Calculated properties

orthorhombic MgCdTe2 (Pmn21, no. 31), Ni_Mg center by r2SCAN+rVV10 with HSE06 band edges -> E(+/0) - E_VBM 0.15 eV, E_CBM - E(+/0) 2.20 eV, E(0/-) - E_VBM 1.52 eV, E_CBM - E(0/-) 0.83 eV